{"formula": "HgGeS", "sg": "Pmmn", "xc": "r²SCAN + SOC", "remark": "The undoped crystal's own electrons and holes change the coefficient by 10 μV/K or more up to 10²⁰ per cm³ at 300 K, up to 10²⁰ at 600 K and up to 10²⁰ at 900 K, and the second set's often at heavier doping and lower temperature too. Those values, of which some even have their sign reversed, hang on the overlap, and on giving electrons and holes the same relaxation time. r2SCAN can close a real gap. HSE06 gives these bands no gap", "intrinsic Seebeck coefficient along the a axis at 300 K [uV/K]": -15, "intrinsic Seebeck coefficient along the a axis at 600 K [uV/K]": -30, "intrinsic Seebeck coefficient along the a axis at 900 K [uV/K]": -47, "b-axis Seebeck coefficient αb (undoped, T = 300 K) [uV/K]": -2, "b-axis Seebeck coefficient αb (undoped, T = 600 K) [uV/K]": 3, "b-axis Seebeck coefficient αb (undoped, T = 900 K) [uV/K]": 8}
{"formula": "Ca₂ZnSb₂", "sg": "Cmc2₁", "xc": "HSE06 + SOC", "intrinsic Seebeck coefficient along the a axis at 300 K [uV/K]": -684, "intrinsic Seebeck coefficient along the a axis at 600 K [uV/K]": -375, "intrinsic Seebeck coefficient along the a axis at 900 K [uV/K]": -274, "b-axis Seebeck coefficient αb (undoped, T = 900 K) [uV/K]": 192}
{"formula": "BaCu₂SnSe₄", "sg": "Ama2", "xc": "r²SCAN + SOC", "remark": "The undoped crystal's own electrons and holes change the coefficient by 10 μV/K or more up to 10¹⁹ per cm³ at 900 K, and the second set's often at heavier doping and lower temperature too. Those values, of which some even have their sign reversed, hang on the gap, and on giving electrons and holes the same relaxation time. r2SCAN usually makes a gap too narrow", "undoped Seebeck coefficient at 600 K [uV/K]": -488, "undoped Seebeck coefficient at 900 K [uV/K]": -306}
{"formula": "BaCuSb", "sg": "P6₃/mmc", "xc": "r²SCAN + SOC", "remark": "The undoped crystal's own electrons and holes change the coefficient by 10 μV/K or more up to 10²⁰ per cm³ at 300 K, up to 10²⁰ at 600 K and up to 10²⁰ at 900 K, and the second set's often at heavier doping and lower temperature too. Those values, of which some even have their sign reversed, hang on the overlap, and on giving electrons and holes the same relaxation time. r2SCAN can close a real gap. HSE06 gives these bands no gap", "intrinsic Seebeck coefficient along the a axis at 300 K [uV/K]": -10, "intrinsic Seebeck coefficient along the a axis at 600 K [uV/K]": 3, "intrinsic Seebeck coefficient along the a axis at 900 K [uV/K]": 12, "thermoelectric power of the undoped crystal parallel to the c axis at 300 K [uV/K]": -54, "thermoelectric power of the undoped crystal parallel to the c axis at 600 K [uV/K]": -63, "thermoelectric power of the undoped crystal parallel to the c axis at 900 K [uV/K]": -64}
{"formula": "Tl4O3", "sg": "P21/m", "xc": "HSE06 + SOC", "undoped Seebeck coefficient at 600 K [uV/K]": -546, "undoped Seebeck coefficient at 900 K [uV/K]": -417}
{"formula": "SrLuCuS₃", "sg": "Cmcm", "xc": "r²SCAN + SOC", "intrinsic Seebeck coefficient along the a axis at 900 K [uV/K]": -437, "b-axis Seebeck coefficient αb (undoped, T = 900 K) [uV/K]": -594, "thermoelectric power of the undoped crystal parallel to the c axis at 900 K [uV/K]": -108}
{"formula": "Sr2PbO4-type Cd₂SnO₄", "xc": "r²SCAN + SOC", "remark": "The undoped crystal's own electrons and holes change the coefficient by 10 μV/K or more up to 10¹⁸ per cm³ at 900 K, and the second set's often at heavier doping and lower temperature too. Those values hang on the gap, and on giving electrons and holes the same relaxation time. r2SCAN usually makes a gap too narrow. HSE06 gives these bands a gap of 2.05 eV", "intrinsic Seebeck coefficient along the a axis at 900 K [uV/K]": -459, "b-axis Seebeck coefficient αb (undoped, T = 900 K) [uV/K]": -588, "thermoelectric power of the undoped crystal parallel to the c axis at 900 K [uV/K]": -535}